First-principles data

Task: estimate the LDA (VWN) result for a two-dimensional crystal of TaS2 (two layers, parallel, S over a hollow).
Answer: density of states within about 0.2 eV of the Fermi energy 0.786 states/eV per atom

Q: What does r2SCAN give for Mg8AgZn2 (space group Immm)?
A: The product of resistivity and electron mean free path along the least favourable axis is 15.5 ×10⁻¹⁶ Ω m².

Q: What does r²SCAN+rVV10 give for Cu (111) bonded to KTaO3 (110) (remark: this method failed a lab check: a work of adhesion's change between two substrates)?
A: The interfacial cleavage energy is 0.830 J/m^2, the metal–substrate work of adhesion W_a (not exceeding 2σ_metal) is 0.834 J/m^2 and the equilibrium contact angle is 123 deg.

Q: What does r2SCAN give for Sr2GaGe6 (space group C2/m)?
A: The orbital-resolved DOS at E_F for Sr 4d (eV⁻¹ per Sr atom) is 0.18, the orbital-resolved DOS at E_F for Ga 4s (eV⁻¹ per Ga atom) is 0.031, the orbital-resolved DOS at E_F for Ga 4p (eV⁻¹ per Ga atom) is 0.044, the orbital-resolved DOS at E_F for Ge 4s (eV⁻¹ per Ge atom) is 0.017 and the orbital-resolved DOS at E_F for Ge 4p (eV⁻¹ per Ge atom) is 0.18.

Q: What does r2SCAN give for LaCoNiGe2 (space group I-4m2)?
A: The bare conduction-electron plasma energy E_p is 4.45 eV, the smallest principal Drude plasma energy ħω_p is 4.06 eV, the first (lowest) plasmon energy is 14.99 eV, the solar absorptivity of the opaque material is 50 %, the luminous transmittance of a 10 nm thick film is 35 % and the width of the photon-energy range with hyperbolic dispersion is 0.00 eV.

Q: What does r²SCAN+rVV10 give for BiInBr6 (space group C2)?
A: The density-of-states mass m_d* for holes is 4.1 m_e, the VB effective density of states at 300 K is 2.1e+20 cm⁻³ and the valence-band separation E_v1 − E_v2 is 0.33 eV.

Task: estimate the r²SCAN+rVV10 result for CuAsBr (space group R-3m).
Answer: Cu–As nearest-neighbor distance 2.27 Å and Cu–Br nearest-neighbor distance 2.42 Å

Q: What does r²SCAN+rVV10 with HSE06 band edges give for the cubic GaAs (110)/tetragonal MgSiAs2 (101) interface?
A: The valence band lineup (film measured from the substrate) is 0.06 eV and the conduction band lineup (film measured from the substrate) is -0.39 eV.

Task: estimate the r2SCAN result for AgInSn2 (space group R3m).
Answer: electric field gradient V_zz at Ag 2.08 ×10²¹ V/m², electric field gradient asymmetry η at the silver nucleus 0.00, electric field gradient V_zz at In 0.35 ×10²¹ V/m², electric field gradient asymmetry η at the indium nucleus 0.00, unsigned quadrupole coupling constant (QCC) of In 6.61 MHz and highest In NQR frequency 1.10 MHz

Q: What does r²SCAN+U give for Y3MoO6 (space group R-3)?
A: The G is 60.8 GPa, the Young's modulus E is 162 GPa, the Poisson ratio is 0.33, the crystal density is 5.35 g/cc, the modulus of hydrostatic compression is 159 GPa and the Ranganathan–Ostoja-Starzewski anisotropy index is 0.29.

Task: estimate the r2SCAN result for WOs2Al3Ge2 (space group P4/mmm).
Answer: bulk modulus B 212 GPa

Q: What does r²SCAN+rVV10 give for a film of orthorhombic perovskite BaTiO3 (010) on tetragonal CuBSe2 (101)?
A: The work of separation (WoS) is 1.01 J/m^2, the shortest film–substrate distance is 1.33 Å and the interfacial dipole is -1.46 eV.

Task: estimate the r²SCAN+rVV10 result for ZrNbTe4 (space group P2/m).
Answer: Nb–Te nearest-neighbor distance 2.82 Å and Zr–Te nearest-neighbor distance 2.88 Å

Task: estimate the r²SCAN+rVV10 with HSE06 band edges result for a trigonal Sb2Te (0001)/trigonal SrMg2N2 (0001) Schottky contact (remark: this method failed a lab check: a barrier's change between two metals on one substrate).
Answer: Schottky barrier height for electrons 2.39 eV and Schottky barrier height for holes 0.55 eV

Task: estimate the vdW-DF-cx result for PbCdSTe (space group R3m) (at 0.5 GPa).
Answer: V/N 27 Å3/atom

Task: estimate the r²SCAN with HSE06 band edges result for antisite magnesium on the zinc sublattice (MgZn) in MgZn7O8 (space group P3m1) (site 1b at 1/3 2/3 0.5, in the growth that favours it most).
Answer: formation energy for E_F in the middle of the band gap 0.10 eV

Task: estimate the r²SCAN+U+rVV10 result for LiCuO2 (space group P21/c).
Answer: bulk modulus B 97 GPa

Q: What does r²SCAN with spin–orbit coupling give for electrons in GeAs4Te7 (space group P-3m1) (remark: The undoped crystal's own electrons and holes change the coefficient by 10 μV/K or more up to 10¹⁸ per cm³ at 300 K, up to 10¹⁹ at 600 K and up to 10²⁰ at 900 K, and the second set's often at heavier doping and lower temperature too. Those values, of which some even have their sign reversed, hang on the gap, and on giving electrons and holes the same relaxation time. r2SCAN usually makes a gap too narrow)?
A: The S at carrier concentration 1e+20 cm⁻³ and T = 600 K is -173 uV/K.

Task: estimate the r2SCAN result for Sr5Cu3 (space group I4/mcm).
Answer: CIELAB lightness 83, a* coordinate in CIELAB color space -1, b* (CIELAB color) 9 and metric chroma C*_ab 9

Task: estimate the HSE06 result for Dy4Mg2ZrGeO12 (space group P-1) (remark: 4f levels left out).
Answer: calculated E_gap 6.4 eV

Task: estimate the r²SCAN+rVV10 result for NaBaAuSnS4 (space group I-4).
Answer: E_above_hull 79 meV per atom, E_coh 3.95 eV per atom, crystal density 4.99 g/cc and formation energy E_f calculated with spin–orbit coupling (SOC) -1.072 eV per atom

Q: What does r2SCAN give for full-Heusler Fe2VGa?
A: The spectral position of the reflectivity minimum is 630 nm and the reflectance at the local minimum of the reflection spectrum is 51 %.

Task: estimate the r2SCAN result for ZnSc2SeS3 (space group Cm).
Answer: directional harmonic mean hole mass ⟨1/m_h*⟩⁻¹ 2.465 m_e

Task: estimate the r2SCAN result for Ir3Ni3Ge2Si (space group P-62m).
Answer: crystal density 13.41 g/cc, mean nearest-neighbour distance 2.339 Å, a-axis length 5.987 Å, unit-cell parameter c 3.695 Å and average nearest-neighbor distance at the 11-coordinate Ir site 2.689 Å